Calculated properties

Mg6RhPd5 (Cmmm)
functional: DFT-r2SCAN
K_0: 108 GPa

C10H4Cl2N4Te4 (P21/c)
functional: vdW-DF2
remark: doubtful
electron effective mass: 0.75 m_e

orthorhombic BFeMg2O5 (Pbam)
functional: r2SCAN+U
density: 3.78 g/cm³
decomposition energy ΔE_d (compound minus competing phases): -4 meV per atom
lab value: density 3.6 g/cm³ (ludwigite)

V2PtSnSb2 (Cmcm), double counting: fixed, bands: pbesol, kelvin: 600
functional: PBEsol+DMFT at 600 K with a fixed double counting
proportion of states on the magnetic ions at the poorer edge of the DMFT band gap, defined as 0 if the gap is absent or set by a broad band: 0.00 %